- ScZr3N4 (Pm-3m), interstitial N: DFT-r2SCAN (remark: sensitive to the k-mesh) binding energy of an extra nitrogen atom to the host lattice -2.67 eV
- Mg17GaAl11 (Cm), nitrogen at an interstitial site: DFT-r2SCAN binding energy of an extra nitrogen atom to the host lattice 1.14 eV, relaxation volume of one N interstitial 4.3 Å^3, ΔM_tot of the cell on adding one N atom 0.00 μB